We ran DFT (r2SCAN) on CrSbTe in P213 (at 300 K) and found that its median MFP of heat-carrying phonons is 120 nm, its median vg (heat carriers) is 2.0 km s⁻¹ and its median τph (heat carriers) is 66 ps.
When Cs2PdI2Br4 in I4/mmm (at 300 K) is calculated with r2SCAN+rVV10, the median MFP of heat-carrying phonons is 4.6 nm, the median vg (heat carriers) is 1.4 km s⁻¹ and the median τph (heat carriers) is 3.2 ps.
We ran DFT (r2SCAN) on Y₂CSe in R3m, no. 160 (at 300 K) and found that its median MFP of heat-carrying phonons is 26 nm, its median vg (heat carriers) is 3.0 km s⁻¹ and its median τph (heat carriers) is 8.9 ps.
We ran DFT (r2SCAN) on CdHPO3 in R-3 (at 600 K) and found that its median MFP of heat-carrying phonons is 11 nm, its median vg (heat carriers) is 2.4 km s⁻¹ and its median τph (heat carriers) is 4.1 ps.
When ZnMnF₆ in R3̄, no. 148 (at 300 K) is calculated with r2SCAN+U, the median MFP of heat-carrying phonons is 18 nm, the median vg (heat carriers) is 3.1 km s⁻¹ and the median τph (heat carriers) is 6.7 ps.
When alpha-Ta5Si3 in I4/mcm (at 600 K) is calculated with DFT (r2SCAN), the median MFP of heat-carrying phonons is 41 nm, the median vg (heat carriers) is 2.9 km s⁻¹ and the median τph (heat carriers) is 13 ps.
When LaScTeO₆ in P3̄1c, no. 163 (at 300 K) is calculated with DFT (r2SCAN), the median MFP of heat-carrying phonons is 21 nm, the median vg (heat carriers) is 2.7 km s⁻¹ and the median τph (heat carriers) is 8.1 ps.
When Ca₂Hf₃S₈ in C2/m, no. 12 (at 300 K) is calculated with DFT (r2SCAN), the median MFP of heat-carrying phonons is 71 nm, the median vg (heat carriers) is 2.3 km s⁻¹ and the median τph (heat carriers) is 28 ps.
We ran r2SCAN+U on GaAl2VO6 in R3 (at 600 K) and found that its median MFP of heat-carrying phonons is 18 nm, its median vg (heat carriers) is 4.8 km s⁻¹ and its median τph (heat carriers) is 3.3 ps.
We ran DFT (r2SCAN) on CuCr₄GeS₈ in F4̄3m, no. 216 (at 600 K) and found that its median MFP of heat-carrying phonons is 23 nm, its median vg (heat carriers) is 3.0 km s⁻¹ and its median τph (heat carriers) is 7.7 ps.
When GeO2 in Pna21 (at 600 K) is calculated with DFT (r2SCAN), the median MFP of heat-carrying phonons is 5.8 nm, the median vg (heat carriers) is 2.6 km s⁻¹ and the median τph (heat carriers) is 2.2 ps.
We ran r2SCAN+rVV10 on NbSe₃ in P2₁/m, no. 11 (at 600 K) and found that its median MFP of heat-carrying phonons is 25 nm, its median vg (heat carriers) is 2.0 km s⁻¹ and its median τph (heat carriers) is 11 ps.
We ran DFT (r2SCAN) on BaSm2ZnO5 in Pnma (at 300 K) and found that its median MFP of heat-carrying phonons is 28 nm, its median vg (heat carriers) is 2.6 km s⁻¹ and its median τph (heat carriers) is 11 ps.